SrZnSi₂O₆ [R3̄] was studied in PBEsol, where its static permittivity equals 9.7.

Within r2SCAN, Rb₄SnO₄ [P1̄] is found to have a static permittivity of 8.0.

Within r2SCAN, Li2S [Pnma] is found to have a static permittivity of 13.9.

Y3MnAlS7 [P63] was studied in r2SCAN and HSE06, where its static permittivity equals 16.0.

LiCu₂TaS₄ [P4̄2m] was studied in PBEsol, where its static permittivity equals 5.6.

LiRhO₂ [Fd3̄m] was studied in r2SCAN, where its static permittivity equals 23.7.

Within r2SCAN, zircon ErVO₄ is found to have a static permittivity of 11.1.

ordered Rb₀.₅Na₀.₅ZnP [P3̄m1] was studied in PBEsol (remark: doubtful), where its static permittivity equals 13.3.

Cd₂ZnSe₂S [Cmc2₁] was studied in r2SCAN and r2SCAN+rVV10, where its static permittivity equals 9.4.

Within r2SCAN, CaWO₄ [I4₁/a] is found to have a static permittivity of 10.3. As measured, it has a static permittivity of 10 (ceramic, microwave frequency, sintered 1150 C).

ZnSe [P6₃mc] was studied in r2SCAN, where its static permittivity equals 9.4. In the lab, ZnSe (zincblende, F-43m) shows a static permittivity of 9.2.

Na2LaScSeS3 [Pm] (+2% biaxial strain in the (010) plane, other dimensions held) was studied in PBEsol, where its static permittivity equals 20.4.

Within r2SCAN, TlScS₂ [P6₃/mmc] is found to have a static permittivity of 27.9.

Within r2SCAN+D3(BJ)-ATM, RbSc₂Br₇ [Cmmm] is found to have a static permittivity of 15.2.

MgLaCuP2 [P3m1] (-2.4% biaxial strain in the (11-20) plane, other dimensions held) was studied in PBEsol (remark: doubtful), where its static permittivity equals 20.9.

Ga₄NbO₈ [C2/m] was studied in r2SCAN and PBEsol+U, where its static permittivity equals 13.6.